crystal  symmetry  system  method  remark  result
cubic CsO3Pa  Pm-3m, No. 221  -  r2SCAN meta-GGA  -  computed smallest direct gap 3.32 eV; computed E_gap with SO coupling 2.55 eV
cubic AsCrFeMn  F-43m, No. 216  -  r2SCAN meta-GGA  -  interband imaginary permittivity ε″ at 3 eV 29; interband imaginary permittivity ε″ at 5 eV 7.5
BaMg9Ag3  C2/m  -  r2SCAN meta-GGA  -  reflectance at a wavelength of 450 nm 73 %; reflectance at a wavelength of 550 nm 75 %; reflectance at a wavelength of 633 nm 75 %; reflectance at a wavelength of 650 nm 75 %
Cs2PdH6  Fm-3m  -  r2SCAN meta-GGA  -  first-neighbor distance r(Pd–H) 1.63 angstrom; first-neighbor distance r(Cs–H) 3.24 angstrom
tetragonal PbYb(101) surface  P4/mmm, No. 123  5.5-Å-thick slab  PET-OMat-S (machine-learned potential)  doubtful  surface energy 0.57 J/m²
tetragonal GaIn6N7  I-4m2, No. 119  -  r2SCAN meta-GGA  -  ΔEf -0.14 eV atom⁻¹
MgCd3Te4  Amm2  -  r2SCAN+rVV10  -  C11 63.6 GPa; C12 25.1 GPa; C13 36.3 GPa; C22 63.1 GPa; C23 36.2 GPa; C33 51.8 GPa
orthorhombic Au2MgSr  Pnma, No. 62  -  r2SCAN meta-GGA  -  density of states at the Fermi level with spin-orbit coupling 0.42 per eV per atom
monoclinic LaP3Si  P21/c, No. 14  -  HSE06 hybrid DFT  -  computed smallest direct gap 1.58 eV; computed E_gap with SO coupling 1.27 eV
rhombohedral CdCl6In2Mn  R-3, No. 148  -  r2SCAN+U+rVV10  -  electron eff. mass (ab plane) 0.58 m_e; effective electron mass in the c direction 0.48 m_e
orthorhombic Au2GeS2Se  Cmc21, No. 36  -  r2SCAN+rVV10  -  ΔEf -0.16 eV atom⁻¹
monoclinic As4Co3Mg3O16  P21/c, No. 14  -  r2SCAN+U  -  net magnetization 0.00 μB/atom
Li4SrAs2  R-3m  -  r2SCAN meta-GGA  -  cell volume per atom 19.1 Å³ per atom
fcc iridium  Fm-3m, No. 225  -1.6% biaxial strain parallel to (111)  PET-OMAD-S (machine-learned potential)  -  energy relative to the unstrained structure 21.29 meV per atom; mean in-plane stress (negative in compression) -15.57 GPa
hexagonal cobalt monotelluride  P63/mmc, No. 194  -  r2SCAN meta-GGA  -  bulk elastic modulus 81 GPa
Ba3Pd9SbP2  P-3m1  -  r2SCAN meta-GGA  -  occupation n_5p per Sb atom 3.8; antimony 5p band centre (filled states only, Fermi level at zero) -3.32 eV; occupation n_3p per P atom 3.8; phosphorus 3p band centre (filled states only, Fermi level at zero) -4.14 eV
RbTlPtF6  P312  -  r2SCAN meta-GGA  -  occupation n_4p per Rb atom 6.0; occupied Rb 4p band center relative to the valence band maximum -8.89 eV; occupation n_6s per Tl atom 1.9; occupied Tl 6s band center relative to the valence band maximum -2.36 eV; occupation n_6p per Tl atom 0.3; occupied Tl 6p band center relative to the valence band maximum -3.59 eV
trigonal Cu2O9RhSr3  P-3m1, No. 164  -  r2SCAN meta-GGA  -  n-type DOS effective mass 1.9 m_e; effective density of states in the conduction band at room temperature 6.5e+19 cm⁻³; gap to the next-higher conduction band in the same spin channel 0.26 eV; hole effective mass 3.8 m_e; mh* (DOS) 4.6 m_e; hole effective density of states (Nv) at room temperature 2.5e+20 cm⁻³
rhombohedral InNi9Sc2  R-3m, No. 166  -  r2SCAN meta-GGA  -  scandium electric field gradient (Vzz) 1.22 ×10²¹ V/m²; EFG asymmetry parameter η at the Sc site 0.00; modulus of the scandium nuclear quadrupole coupling e²Qq/h 6.47 MHz; position of the highest-frequency peak in the scandium NQR spectrum 1.39 MHz; indium electric field gradient (Vzz) 10.7 ×10²¹ V/m²; EFG asymmetry parameter η at the In site 0.00
orthorhombic Cl5CuK2Mg  Cmc21, No. 36  -  r2SCAN+rVV10  -  copper electric field gradient (Vzz) 8.37 ×10²¹ V/m²; EFG asymmetry parameter η at the Cu site 0.25; modulus of the copper nuclear quadrupole coupling e²Qq/h 44.5 MHz; position of the highest-frequency peak in the copper NQR spectrum 22.5 MHz; magnesium electric field gradient (Vzz) -0.83 ×10²¹ V/m²; EFG asymmetry parameter η at the Mg site 0.75
rhombohedral Ba3InCmS6  R-3c, No. 167  -  r2SCAN+rVV10  -  average atomic basin volume of barium from Bader analysis 26.3 Å^3; average atomic basin volume of indium from Bader analysis 14.6 Å^3; ⟨V_Bader⟩(Cm) 20.8 Å^3; average atomic basin volume of sulfur from Bader analysis 30.0 Å^3
hexagonal Ga5IrZr3  P-62m, No. 189  -  PET-OMat-S (machine-learned potential)  -  ΔEf -0.65 eV atom⁻¹
WMo3Se4S4  P3m1  -  r2SCAN + spin-orbit coupling  The undoped crystal's own electrons and holes change the coefficient by 10 μV/K or more up to 10¹⁸ per cm³ at 600 K and up to 10¹⁹ at 900 K, and the second set's often at heavier doping and lower temperature too. Those values hang on the gap, and on giving electrons and holes the same relaxation time. r2SCAN usually makes a gap too narrow. HSE06 gives these bands a gap of 0.90 eV  thermopower S (undoped, a direction, 300 K) -287 μV K⁻¹; thermopower S (undoped, a direction, 600 K) -140 μV K⁻¹; thermopower S (undoped, a direction, 900 K) -89 μV K⁻¹
V3Cr2Mn  P4/mmm  -  r2SCAN meta-GGA  -  chromium electric field gradient (Vzz) 1.02 ×10²¹ V/m²; EFG asymmetry parameter η at the Cr site 0.00; modulus of the chromium nuclear quadrupole coupling e²Qq/h 3.69 MHz; position of the highest-frequency peak in the chromium NQR spectrum 1.84 MHz; manganese electric field gradient (Vzz) -1.79 ×10²¹ V/m²; EFG asymmetry parameter η at the Mn site 0.00